Computed values

According to r2SCAN+rVV10, Ag2NbTaTe5 (P3m1, no. 156) has a magnetic moment of 0.00 μB per formula unit. According to r2SCAN meta-GGA, Ag2HgGeO4 (Fmm2) has a magnetic moment per formula unit of 0.00 μB.